Simulation summary

AgCa2PdZn (space group C2/c) was studied in PET-OMat-S (machine-learned potential), where its cell volume equals 460.0 Å³, its number of atoms in the cell equals 20 and its volume per atom equals 23.00 Å³.
HgPd3Sn8 (space group Pm-3m) was studied in r2SCAN meta-GGA, where its volume of the conventional unit cell (12 atoms) equals 290.6 Å³.